Task: estimate the DFT (LDA) result for rhombohedral NbMo in R-3m.
Answer: cell volume (hexagonal axes) 383.3 Å³, number of atoms in the cell 24 and volume per atom 15.97 Å³

Task: estimate the SevenNet-l3i5 (machine-learned potential) result for cubic perovskite CsPbCl$_3$.
Answer: cell volume 188.9 Å³ and number of atoms in the cell 5

Q: What does DFT-PBEsol give for tetragonal V$_4$Mo$_3$Rh in P4/mmm?
A: The cell volume is 111.1 Å³ and the number of atoms in the cell is 8.

Q: What does DFT-r2SCAN give for tetragonal LuGa$_3$O$_6$ in I4$_1$/acd?
A: The cell volume is 1773 Å³, the number of formula units Z is 16 and the volume per atom is 11.08 Å³.

Q: What does PET-OMat-S (machine-learned potential) give for Ta3Nb3C2N4 in Cm?
A: The cell volume is 284.2 Å³ and the number of formula units Z is 2.

Q: What does DFT-PBEsol give for MgZnGeSb2 in P-6m2?
A: The cell volume is 257.7 Å³ and the number of formula units Z is 2.

Task: estimate the DFT-PBEsol result for tetragonal CaY$_2$InO in P4/mmm.
Answer: cell volume (5 atoms) 106.4 Å³

Q: What does MACE-MPA-0 (machine-learned potential) give for rhombohedral ZnCdSn$_2$O$_6$ in R3?
A: The cell volume (hexagonal axes) is 379.7 Å³, the number of atoms in the cell is 30 and the volume per atom is 12.66 Å³.

Q: What does DFT-PBE give for rock-salt BaS in Fm-3m?
A: The cell volume (8 atoms) is 265.4 Å³.

Task: estimate the DFT-r2SCAN result for orthorhombic K$_3$RbBr$_4$ in Cmmm.
Answer: cell volume 599.4 Å³ and number of formula units Z 2

Q: What does DFT-PBEsol give for cubic Al$_3$InP$_4$ in P-43m?
A: The cell volume is 172.5 Å³, the number of formula units Z is 1 and the volume per atom is 21.56 Å³.

Task: estimate the r²SCAN+U result for WMoO4 in P21/c.
Answer: cell volume 140.8 Å³ and number of atoms in the cell 12